Calculated properties

BaNd2NiO5 (Immm, no. 71) / r²SCAN / molecular-field ordering temperature without the contribution of the 4f moments: 253 K / Curie-Weiss temperature Θ_CW (4f moments not included): -238 K / total magnon bandwidth W_mag: 71 meV / maximum magnon propagation speed: 41 km s⁻¹